Simulation summary

Within r2SCAN+rVV10, BaBi2Te4 in Cmcm is found to have a conduction-band density-of-states effective mass of 0.25 m₀, an effective density of states for electrons at T = 300 K of 3.2e+18 per cm³, a CB1–CB2 separation of 0.04 eV, a hole mass of 1.5 m₀, a valence-band density-of-states effective mass of 2.0 m₀ and an effective density of states in the valence band at 300 K of 7.2e+19 per cm³.
Within r²SCAN, IrBaTeO6 in P312 is found to have a conduction-band density-of-states effective mass of 6.7 m₀, an effective density of states for electrons at T = 300 K of 4.4e+20 per cm³, a ΔE to next CB (same spin) of 0.01 eV, an energy of the opposite-spin conduction band minimum above the CBM of 1.77 eV, a hole mass of 6.2 m₀ and a valence-band density-of-states effective mass of 5.1 m₀.
Within r2SCAN+rVV10, Pa2O2Se2S in R-3m is found to have a conduction-band density-of-states effective mass of 1.1 m₀, an effective density of states for electrons at T = 300 K of 3e+19 per cm³, a CB1–CB2 separation of 0.46 eV, a hole mass of 0.84 m₀, a valence-band density-of-states effective mass of 1.6 m₀ and an effective density of states in the valence band at 300 K of 5.2e+19 per cm³.
Within r²SCAN, PaNa3S4 in P2/c is found to have a conduction-band density-of-states effective mass of 13 m₀, an effective density of states for electrons at T = 300 K of 1.1e+21 per cm³, a CB1–CB2 separation of 0.00 eV, a hole mass of 2.7 m₀, a valence-band density-of-states effective mass of 5.1 m₀ and an effective density of states in the valence band at 300 K of 2.9e+20 per cm³.
rambergite (MnS) was studied in r²SCAN, where its conduction-band density-of-states effective mass equals 3.2 m₀, its effective density of states for electrons at T = 300 K equals 1.4e+20 per cm³, its ΔE to next CB (same spin) equals 0.00 eV, its hole mass equals 3.9 m₀, its valence-band density-of-states effective mass equals 6.6 m₀ and its effective density of states in the valence band at 300 K equals 4.3e+20 per cm³.
Within r2SCAN+rVV10, V2Pd3S8 in P-3m1 is found to have a conduction-band density-of-states effective mass of 1.6 m₀, an effective density of states for electrons at T = 300 K of 5.3e+19 per cm³, a CB1–CB2 separation of 0.27 eV, a hole mass of 1.4 m₀, a valence-band density-of-states effective mass of 3.4 m₀ and an effective density of states in the valence band at 300 K of 1.6e+20 per cm³.
Within r²SCAN, Ca3B4H12O3 in Cmc21 is found to have a conduction-band density-of-states effective mass of 0.98 m₀, an effective density of states for electrons at T = 300 K of 2.4e+19 per cm³, a CB1–CB2 separation of 0.42 eV, a hole mass of 2.9 m₀, a valence-band density-of-states effective mass of 3.1 m₀ and an effective density of states in the valence band at 300 K of 1.4e+20 per cm³.
Within r2SCAN+U, MnK3O4 in I-42m is found to have a conduction-band density-of-states effective mass of 7.6 m₀, an effective density of states for electrons at T = 300 K of 5.2e+20 per cm³, a ΔE to next CB (same spin) of 0.00 eV, a hole mass of 6.0 m₀, a valence-band density-of-states effective mass of 7.5 m₀ and an effective density of states in the valence band at 300 K of 5.1e+20 per cm³.